DFT results

We ran DFT (r2SCAN) on Fe₃NiSi in P2₁3 and found that its energy above the hull (EAH) is 4 meV atom⁻¹, its cohesive energy is 4.92 eV per atom, its N(EF) is 0.71 per eV per atom, its band-structure Sommerfeld coefficient γ_band is 8.40 mJ/(mol K²) and its theoretical density is 7.31 g cm⁻³.